Al₂Ge₂O₇ in P2₁/m, neutral Al antisite on the Ge site (site 1 of 2), 44-atom cell, chemical potentials of the pure elements by HSE06 → E_form -1.60 eV
In₄Ga₃BP₈ in P2, neutral P-site vacancy (site 3 of 4), 32-atom cell, chemical potentials of the pure elements by PBEsol → E_form 2.08 eV
lithium manganese niobium oxide Li₃MnNb₄O₁₂ in P1, neutral O-site vacancy, O-rich growth conditions by r2SCAN → E_form 5.80 eV
Ba-Sr-Ni compound BaSrNi in C2/m, neutral Ni-site vacancy, Ni-rich growth conditions by r2SCAN → E_form 0.57 eV
Mg₂AsN₃ in Cmc2₁, neutral N-site vacancy, under N-rich growth conditions, 4a site at x = 0, y = 0.37, z = 0.87 by r2SCAN → E_form 2.31 eV
ordered Sb₂S₀.₅Se₁.₅Te in Cm, neutral Sb-site vacancy (site 3 of 4), 30-atom cell, chemical potentials of the pure elements by SG4 (remark: doubtful: it includes the strain energy of another functional's geometry) → E_form 1.98 eV
bismuth nickel scandium oxide BiNi₂ScO₆ in R3, neutral O-site vacancy, O-rich growth conditions by r2SCAN → E_form 2.01 eV
Sr3La3Si4 in C2, neutral Sr vacancy (12-fold site), 30-atom cell, from the pure elements by r2SCAN → E_form 1.75 eV